Zr3Te(110) [I-4] on a Zr(0001) [P6_3/mmc] substrate
functional: r2SCAN+rVV10
work of separation per unit area: 3.69 J/m²
shortest interfacial contact distance: 2.81 angstrom
work function of Zr3Te minus that of Zr: -0.83 eV

BeSe(110) [F-43m] on an InSbS3(001) [Pnma] substrate
functional: r2SCAN+rVV10
work of separation per unit area: 0.17 J/m²
shortest interfacial contact distance: 3.32 angstrom
potential step due to the interface dipole: -0.05 eV

Ta3Al2C(110) [P4_132] on an Au(110) [Fm-3m] substrate
functional: r2SCAN+rVV10
work of separation per unit area: 3.94 J/m²
shortest interfacial contact distance: 2.47 angstrom
work function of Ta3Al2C minus that of Au: -0.92 eV

RbBr(100) [Fm-3m] on a Sr2SnS4(010) [Ama2] substrate
functional: r2SCAN+rVV10
work of separation per unit area: 0.309 J/m²
shortest interfacial contact distance: 2.98 angstrom
potential step due to the interface dipole: -0.134 eV

Zn(0001) [P6_3/mmc] on a BaMg2Sb2(0001) [P-3m1] substrate
functional: r2SCAN+rVV10
remark: this method failed a lab check: work of separation
work of separation per unit area: 0.777 J/m²

LaInO3(110) [Pnma] on an AlGa3N4(010) [Cm] [wurtzite (11-20)] substrate
functional: r2SCAN+rVV10
work of separation per unit area: 2.15 J/m²
shortest interfacial contact distance: 1.76 angstrom
potential step due to the interface dipole: -1.59 eV

Fd-3m Co3O4(100) on Fm-3m PbS(100)
functional: r2SCAN+rVV10
work of separation per unit area: 1.28 J/m²
shortest interfacial contact distance: 2.23 angstrom
potential step due to the interface dipole: 0.707 eV

IrO2(100) [P4_2/mnm] on a La3TaO7(001) [Cmcm] substrate
functional: r2SCAN+rVV10
remark: this method failed a lab check: work of separation
work of separation per unit area: 1.91 J/m²

GeF2(101) [P2_12_12_1] on a BaAl2O4(0001) [P6_322] substrate
functional: r2SCAN+rVV10
work of separation per unit area: 1.35 J/m²
shortest interfacial contact distance: 1.68 angstrom
potential step due to the interface dipole: 1.27 eV

Bi4Si3O12(110) [I-43d] on a SiC(110) [F-43m] substrate
functional: r2SCAN+rVV10
work of separation per unit area: 1.84 J/m²
shortest interfacial contact distance: 1.67 angstrom
potential step due to the interface dipole: -1.66 eV

HfS2(0001) [P-3m1] on a GaGeTe(0001) [R-3m] substrate
functional: r2SCAN+rVV10
work of separation per unit area: 0.246 J/m²
shortest interfacial contact distance: 3.63 angstrom
potential step due to the interface dipole: 0.711 eV

CaMgC2O6(10-14) [R-3] on a La2SiO5(10-1) [P2_1/c] substrate
functional: r2SCAN+rVV10
work of separation per unit area: 0.96 J/m²
shortest interfacial contact distance: 2.12 angstrom
potential step due to the interface dipole: 0.58 eV

Mg(0001) [P6_3/mmc] on a SrPd2(111) [Fd-3m] substrate
functional: r2SCAN+rVV10
work of separation per unit area: 1.73 J/m²
shortest interfacial contact distance: 2.70 angstrom
work function of Mg minus that of SrPd2: 0.996 eV

Sr4As2O(001) [I4/mmm] on an InGaP2(001) [P-4m2] [zincblende (100)] substrate
functional: r2SCAN+rVV10
work of separation per unit area: 1.10 J/m²
shortest interfacial contact distance: 2.42 angstrom
potential step due to the interface dipole: -1.61 eV

ScAlN2(010) [Pmc2_1] [wurtzite (10-10)] on an InSe(0001) [R3m] substrate
functional: r2SCAN+rVV10
work of separation per unit area: 0.576 J/m²
shortest interfacial contact distance: 3.08 angstrom
potential step due to the interface dipole: -0.589 eV

Fddd TiSi2(010) on P4/nmm PbClF(001)
functional: r2SCAN+rVV10
remark: this method failed a lab check: work of separation
work of separation per unit area: 0.49 J/m²